compound	symmetry	theory	result
rhombohedral aluminum sulfide	No. 167	PET-OMat-S (machine-learned potential)	unit cell volume (hexagonal axes, Z = 6) 526.1 Å³
tetragonal Mo5W	No. 123	DFT (LDA)	unit cell volume (6 atoms) 91.09 Å³
tetragonal gadolinium cuprate	No. 139	DFT-PBEsol	conventional cell volume 175.4 Å³; number of atoms in the cell 14; volume per atom 12.53 Å³
tetragonal MgPbTi2O6	No. 107	DFT-PBEsol	unit cell volume (Z = 2) 256.0 Å³
NbSnS4	P2/m	PBE+D3(BJ)	volume of the conventional unit cell 126.7 Å³; number of atoms in the cell 6
trigonal ZrSSe	No. 156	rev-vdW-DF2	volume of the conventional unit cell 72.00 Å³; number of formula units Z 1
rhombohedral Rb3Pt3Sb2	No. 166	r2SCAN+rVV10	unit-cell volume (hexagonal axes, Z = 3) 671.0 Å³
IrPd2NiGe2	P4/nmm	PET-OMat-S (machine-learned potential)	unit cell volume 180.3 Å³; number of formula units Z 2
orthorhombic LaAu6In	No. 25	DFT-r2SCAN	unit cell volume 167.8 Å³; number of atoms in the cell 8; volume per atom 20.98 Å³
orthorhombic ZrTa3Si4	No. 25	DFT (LDA)	unit cell volume 125.6 Å³; number of formula units Z 1; volume per atom 15.70 Å³
post-perovskite MgGeO3	Cmcm	DFT-PBEsol	unit cell volume (20 atoms) 183.9 Å³; volume per atom 9.193 Å³
orthorhombic Mg2PdBi	No. 51	DFT-r2SCAN	unit cell volume 177.9 Å³; number of formula units Z 2
orthorhombic Na2AlI3	No. 71	OFR2	unit cell volume 399.5 Å³; number of formula units Z 2
orthorhombic BaZnSb2	No. 62	DFT-r2SCAN	conventional cell volume 491.4 Å³; number of atoms in the cell 16
trigonal gadolinium scandate	No. 156	DFT-PBEsol	conventional cell volume (Z = 1) 62.21 Å³
AlB2N3	P-4m2	DFT-HSE06	unit cell volume 86.26 Å³; number of atoms in the cell 12
Mg2SeTe	R3m	DFT (LDA)	conventional cell volume (hexagonal axes) 352.1 Å³; number of formula units Z 3
trigonal K2SnAs2S6	No. 147	r2SCAN+rVV10	volume of the conventional unit cell 277.2 Å³; number of formula units Z 1; volume per atom 25.20 Å³
tetragonal InGa4Sb5	No. 82	DFT-r2SCAN	cell volume 600.1 Å³; number of formula units Z 2
Tl4As3Bi	P-43m	MACE-MPA-0 (machine-learned potential)	conventional cell volume 272.0 Å³; number of formula units Z 1
monoclinic K3AlO3	No. 12	DFT-r2SCAN	conventional cell volume (28 atoms) 480.5 Å³; volume per atom 17.16 Å³
Pd4Fe3Pt5Co4Ni4	I4mm	DFT-PBEsol	cell volume V (Z = 2) 506.7 Å³; volume per atom 12.67 Å³
cubic trivanadium silicide	-	r2SCAN+SOC	unit cell volume 102.4 Å³; number of atoms in the cell 8; volume per atom 12.79 Å³
cubic KNaO	No. 215	DFT-r2SCAN	unit cell volume (12 atoms) 211.0 Å³
monoclinic NaLiZn2F6	No. 15	DFT-r2SCAN	conventional cell volume 545.2 Å³; number of formula units Z 4
monoclinic Ga2As2Se3Te3	No. 10	DFT-r2SCAN	volume of the conventional unit cell 259.6 Å³; number of formula units Z 1
tetragonal NiAu8	No. 139	PET-OMat-S (machine-learned potential)	unit-cell volume (18 atoms) 309.0 Å³
monoclinic Ni3Rh	No. 12	DFT-r2SCAN	conventional cell volume 92.24 Å³; number of formula units Z 2
orthorhombic B4N3As	No. 44	PBE+D3(BJ)	unit cell volume (16 atoms) 173.9 Å³
tetragonal FeMnSbO6	No. 102	PBE+U	unit cell volume 196.2 Å³; number of formula units Z 2
α-diniobium carbide	No. 62	rev-vdW-DF2	unit cell volume 167.8 Å³; number of atoms in the cell 12
triclinic CsKSb2SSe3	No. 1	DFT-r2SCAN	unit cell volume 295.8 Å³; number of formula units Z 1